Calculated properties

Compound  Symmetry  Case  Theory  Remark  Result
PtTiSi  Pnma  -  GGA-PBEsol  -  lowest optical phonon at the zone centre (negative if imaginary) 78.58 cm⁻¹; mean linear thermal expansion coefficient at 300 K 7.562 10⁻⁶/K; mean Grüneisen parameter at 300 K 1.850; heat capacity at constant pressure at 300 K 67.02 J/(mol K); entropy at 298.15 K 80.07 J/(mol K)
NaY(PO4)F  C2/m  -  r²SCAN  -  vibrational entropy (50 K) 9.6 J/(mol K); vibrational entropy (100 K) 41.6 J/(mol K); vibrational entropy (200 K) 106.4 J/(mol K); vibrational entropy (298 K) 159.2 J/(mol K); vibrational entropy (600 K) 273.6 J/(mol K); vibrational entropy (1000 K) 368.8 J/(mol K)
Nb$_{3}$Ta$_{10}$  P-1  (0 1 0) slab, 10.8-Å-thick slab  PBEsol+DMFT  -  electronic heat capacity coefficient γ 38.53 mJ/(mol K²)
CoSrAs$_{2}$  Cmcm  -  r²SCAN  -  energy above hull 68 meV/atom; cohesive energy 3.75 eV/atom; states at Fermi level 0.40 per eV per atom; unenhanced Sommerfeld coefficient 3.80 mJ/(mol K²); density 6.19 g/cm³
Pt$_{5}$Pd$_{2}$P$_{2}$  P-1  -  r²SCAN  -  energy above hull 84 meV/atom; cohesive energy 5.12 eV/atom; states at Fermi level 0.48 per eV per atom; unenhanced Sommerfeld coefficient 10.17 mJ/(mol K²); density 15.15 g/cm³; formation energy with spin-orbit coupling -0.271 eV/atom
PtV  P4/mmm  -  PET-OMAD-S (machine-learned potential)  -  entropy at 298.15 K 62.44 J/(mol K)
Mo$_{2}$TaHf  P4/mmm  -  PBEsol+DMFT  -  electronic heat capacity coefficient γ 13.076 mJ/(mol K²)
Al$_{4}$CoGd$_{2}$Ge$_{2}$  I4/mmm  -  r²SCAN  -  energy above hull 0.0 meV/atom; cohesive energy 4.54 eV/atom; states at Fermi level 0.22 per eV per atom; unenhanced Sommerfeld coefficient 4.77 mJ/(mol K²); density 6.24 g/cm³
AsSe$_{2}$  C2  -  r2SCAN+rVV10  -  isochoric heat capacity (50 K) 30.9 J/(mol K); isochoric heat capacity (100 K) 52.5 J/(mol K); isochoric heat capacity (200 K) 67.2 J/(mol K); isochoric heat capacity (298 K) 71.1 J/(mol K); isochoric heat capacity (600 K) 73.8 J/(mol K); isochoric heat capacity (1000 K) 74.4 J/(mol K)
RbZnH$_{2}$Se$_{2}$O$_{6}$Br  P2/c  -  r²SCAN  -  isochoric heat capacity (50 K) 77 J/(mol K); isochoric heat capacity (100 K) 135 J/(mol K); isochoric heat capacity (200 K) 195 J/(mol K); isochoric heat capacity (298 K) 231 J/(mol K); isochoric heat capacity (600 K) 280 J/(mol K); isochoric heat capacity (1000 K) 300 J/(mol K)
Zn$_{3}$Si$_{7}$P$_{6}$  I-43m  -  r2SCAN, harmonic, at constant volume  -  harmonic heat capacity at 298 K by r2SCAN 328 J/(mol K)
In$_{2}$ZnGeN$_{4}$  I-42m  -  r2SCAN, harmonic  -  ratio of the lowest phonon gap's upper edge to its lower (1 if there is no gap) by r2SCAN 1.38; zero-point energy by r2SCAN 68.7 meV per atom; vibrational entropy at 298 K by r2SCAN 159.2 J/(mol K)
GaCoGe  F-43m  (1 1 0) slab, 5.9-Å-thick slab  PBEsol+DMFT  -  electronic heat capacity coefficient γ 6.174 mJ/(mol K²)
Ir$_{2}$PdMgO$_{6}$  Cmmm  -  r²SCAN  -  energy above hull 91 meV/atom; cohesive energy 4.90 eV/atom; states at Fermi level 0.41 per eV per atom; unenhanced Sommerfeld coefficient 9.7 mJ/(mol K²); density 9.09 g/cm³; formation energy with spin-orbit coupling -1.212 eV/atom
D022 Al$_{3}$V  I4/mmm  -  PBEsol+DMFT  -  electronic heat capacity coefficient γ 3.048 mJ/(mol K²)
MgAg7In4  P-1  -  r²SCAN  -  energy above hull 67 meV/atom; cohesive energy 2.64 eV/atom; states at Fermi level 0.23 per eV per atom; unenhanced Sommerfeld coefficient 6.6 mJ/(mol K²); density 8.54 g/cm³
In$_{6}$Au$_{3}$Sr$_{2}$  P-62m  -  r²SCAN  -  energy above hull 15 meV/atom; cohesive energy 3.12 eV/atom; states at Fermi level 0.33 per eV per atom; unenhanced Sommerfeld coefficient 8.6 mJ/(mol K²); density 8.46 g/cm³; formation energy with spin-orbit coupling -0.563 eV/atom
SnNi$_{2}$La  Pmma  -  r²SCAN  -  energy above hull 21 meV/atom; cohesive energy 4.61 eV/atom; states at Fermi level 0.77 per eV per atom; unenhanced Sommerfeld coefficient 7.24 mJ/(mol K²); density 7.87 g/cm³; formation energy with spin-orbit coupling -0.490 eV/atom
Y$_{4}$CeN$_{5}$  I4/m  -  r²SCAN  -  energy above hull 9 meV/atom; cohesive energy 6.34 eV/atom; states at Fermi level 0.49 per eV per atom; unenhanced Sommerfeld coefficient 11.6 mJ/(mol K²); density 6.28 g/cm³
In$_{3}$ZnAg$_{4}$Ba$_{2}$  P-4m2  -  r²SCAN  -  energy above hull 64 meV/atom; cohesive energy 2.72 eV/atom; states at Fermi level 0.69 per eV per atom; unenhanced Sommerfeld coefficient 16.2 mJ/(mol K²); density 7.06 g/cm³
Sc4IrAg3  P4/mmm  -  r²SCAN  -  energy above hull 27 meV/atom; cohesive energy 4.46 eV/atom; states at Fermi level 0.72 per eV per atom; unenhanced Sommerfeld coefficient 13.68 mJ/(mol K²); density 7.59 g/cm³; formation energy with spin-orbit coupling -0.475 eV/atom
RhAlO$_{3}$  R3m  -  r2SCAN, quasi-harmonic to first order, at constant pressure, with the electrons' part, if any  -  heat capacity at constant pressure at 300 K by r2SCAN 84.0 J/(mol K)
VCu3  Fm-3m  -  PBEsol+DMFT  -  electronic heat capacity coefficient γ 10.988 mJ/(mol K²)
TiHf2  Cmmm  -  PBEsol+DMFT  doubtful: differences from other cells or methods may come from unequal k-meshes, smearings or other settings  electronic heat capacity coefficient γ 16.353 mJ/(mol K²)